| formula | space group | theory | remark | result |
|---|---|---|---|---|
| RbCr2Mn2O8 | C2/m | PBE+U | another spin order may be lower | magnetic moment per formula unit 11.00 μB |
| cubic V6ReGa | No. 200 | r²SCAN | - | net magnetic moment 0.00 μB per formula unit |
| beta-uranyl hydroxide | - | r²SCAN+rVV10 | - | total magnetic moment 0.00 μB per formula unit |
| cubic Ti3Mn | No. 225 | r²SCAN | - | net moment per formula unit 1.27 μB |
| tetragonal Hg6GeS8 | No. 111 | r²SCAN+rVV10 | - | total magnetic moment 0.00 μB per formula unit |
| monoclinic Ir2Co | No. 12 | r²SCAN+rVV10 | other calculations of this phase find no net moment | magnetic moment per formula unit 2.46 μB |
| monoclinic Al8C3N4 | No. 8 | r²SCANh | - | net moment per formula unit 0.00 μB |
| ScHf4N5 | R-3m | r²SCAN | - | magnetic moment 0.00 μB per formula unit |